crystal & symmetry & functional & result \\
\hline
NiCu$_2$O$_3$ & No. 59 & r²SCAN+U & unit cell volume (Z = 2) 117.5 Å³; volume per atom 9.790 Å³ \\
NiMgSiO$_4$ & No. 62 & PBE+U & unit cell volume (28 atoms) 294.3 Å³ \\
ordered Ga$_{0.5}$Al$_{0.5}$As & No. 25 & DFT-PBEsol & unit cell volume (12 atoms) 273.7 Å³; volume per atom 22.81 Å³ \\
SnHgK$_2$Se$_4$ & No. 121 & HSEsol & unit cell volume (Z = 2) 447.4 Å³; volume per atom 27.96 Å³ \\
zinc-blende cuprous iodide & - & SevenNet-l3i5 (machine-learned potential) & unit cell volume 222.0 Å³; number of atoms in the cell 8 \\
CdCa & No. 166 & MACE-MPA-0 (machine-learned potential) & unit cell volume (hexagonal axes) 192.0 Å³; number of formula units Z 3 \\
LiIn2Te3I & Cm & r²SCAN+rVV10 & unit cell volume 498.0 Å³; number of formula units Z 2; volume per atom 35.57 Å³ \\
SrAu3Ge & P4/nmm & DFT-HSE06 & unit cell volume 223.6 Å³; number of formula units Z 2; volume per atom 22.36 Å³ \\